Simulation summary

Task: estimate the r2SCAN meta-GGA result for a (100) slab of AgCu7 (thickness ≈ 7 Å).
Answer: vacuum work function 4.5 eV

Q: What does r2SCAN meta-GGA give for tetragonal Ti2CuGa in P4/mmm?
A: The partial DOS of Ti 3d states at EF per eV and Ti atom is 0.73, the partial DOS of Cu 3d states at EF per eV and Cu atom is 0.14, the partial DOS of Ga 4s states at EF per eV and Ga atom is 0.004 and the partial DOS of Ga 4p states at EF per eV and Ga atom is 0.24.

Q: What does r2SCAN+rVV10 give for monoclinic Ba2SrLaS4 in P2/m?
A: The CIE 1976 lightness is 33, the color coordinate a* is -1, the color parameter b* is -14 and the CIELAB chroma C* is 14.

Task: estimate the SG4 result for ZrTiSi4 in C2/m.
Answer: E_form -0.5 eV atom⁻¹